Crystal  Symmetry  Theory  Remark  Magnetic moment [μB/formula unit]
orthorhombic Mn3Pt2PdNi6  Pmm2, #25  PBEsol  another spin order may be lower  14.20
tetragonal CrNi  P4/mmm, #123  PBE  -  0.00
trigonal FeCo2  P-3m1, #164  r2SCAN  -  6.4
cubic CrN  -  PBE  not the ground state  2.64
AuCrF3  P4/nmm  r²SCAN+U  the magnetic order is undecided  0.00
cubic Mg6FeO8  Fm-3m, #225  r2SCAN  -  4.00
tetragonal CrFeGa2  P4/mmm, #123  WC  -  0.00
monoclinic Na4CuPt3O8  C2/m, #12  r2SCAN  -  0.00
tetragonal Rb2RuCl4Br2  I4/mmm, #139  rMS-RPBEl  other calculations of this phase find no net moment  2.00
tetragonal Mg3Zr5  I4/mmm, #139  r2SCAN  -  0.00
cubic LiPd3In  Pm-3m, #221  r2SCAN  -  0.00
triclinic Ba3GeNb32O56  P1, #1  r2SCAN  -  0.00
monoclinic Ag2HgSnTeS3  Cm, #8  HSEsol  -  0.00
tetragonal FeNiRh6  P4/mmm, #123  r2SCAN  -  6.93
Nd3Dy3Pb2C2  R-3m  r2SCAN  4f moments left out  0.00
rhombohedral MgGa2Si(BO3)4  R-3, #148  r2SCAN  -  0.00
NbPt  Pmmm  r2SCAN  -  0.00
tetragonal Ba5Si3  I4/mcm, #140  PBE  -  0.00
hexagonal Rh6CdSi3As  P-6m2, #187  r2SCAN  -  0.00
MnCrF5  C2/c  r2SCAN  -  8.00
trigonal Na2PbMnP2O8  P-3m1, #164  r²SCAN50  another spin order may be lower  5.00
CsCl-type InAs  -  PBE  -  0.00
hexagonal Mn3Sn  P6_3/mmc, #194  r²SCAN+rVV10  other calculations of this phase find no net moment  8.30
tetragonal MnFe2Pt3  P4/mmm, #123  LDA  not the ground state  10.60